amorphous Nb2O5, Si on Nb's site, mean over sites
functional: HSE
remark: this method missed its lab check; a learned potential made the glass; only 1 of 6 sites gave a value
-1 → 0 charge transition level above the valence band top, atoms fixed in the relaxed structure of charge state -1: 0.01 eV
E<sub>C</sub> − E<sub>t</sub>, vertical transition -1 → 0: 4.22 eV

AsBaF<sub>5</sub> (space group P-1, no. 2)
functional: HSE
electronic dielectric constant: 2.40
index of refraction (n): 1.55
optical birefringence: 0.076
R (below E<sub>g</sub>): 0.046
high-frequency polarizability α<sub>∞</sub>: 8.45 Å³ per formula unit

PRu<sub>2</sub>W (space group P4/mmm, no. 123)
functional: r²SCAN
imaginary part of the interband dielectric function at 0.5 eV: 24
imaginary part of the interband dielectric function at 0.75 eV: 23
imaginary part of the interband dielectric function at 1 eV: 21
imaginary part of the interband dielectric function at 1.25 eV: 23
imaginary part of the interband dielectric function at 1.5 eV: 32
imaginary part of the interband dielectric function at 2 eV: 37

Mg<sub>x</sub>Zn<sub>1−x</sub>Te (x = 0.489) (space group F-43m, no. 216), statistically disordered mixed crystal
functional: r2SCAN+rVV10
heat of formation: -0.76 eV/atom

Sr4CaYCu4Co2O14 (space group C2/m)
functional: r2SCAN+U
elastic constant C<sub>44</sub>: 51.5 GPa
elastic constant C<sub>55</sub>: 54.2 GPa
elastic constant C<sub>66</sub>: 70.5 GPa
elastic constant C<sub>15</sub>: -0.4 GPa
elastic constant C<sub>25</sub>: 0.6 GPa
elastic constant C<sub>35</sub>: -0.8 GPa

Al4C2SeS (space group I-4), electrons
functional: r2SCAN + spin-orbit coupling
Seebeck coefficient S at T = 300 K and doping concentration 1e+18 cm⁻³: -353 μV K⁻¹
Seebeck coefficient S at T = 300 K and doping concentration 1e+19 cm⁻³: -169 μV K⁻¹
Seebeck coefficient S at T = 300 K and doping concentration 1e+20 cm⁻³: -61 μV K⁻¹

GeMo<sub>3</sub>Si<sub>5</sub> (space group Imm2, no. 44), (010) facet, 9.6 Å film
functional: WC
remark: doubtful: it includes the strain energy of another functional's geometry
surface energy σ: 2.99 J m-2

F<sub>6</sub>NaNpRb (space group P-31c, no. 163)
functional: r2SCAN+U
calculated smallest direct band-gap energy E<sub>g</sub>,dir: 2.97 eV
calculated E<sub>g</sub> (with SOC): 2.74 eV